DFT results

Q: What does HSE06 hybrid DFT give for the O_N–P_N complex in wurtzite GaN (remark: shallow levels aren't counted)?
A: The only stable charge is 1 e.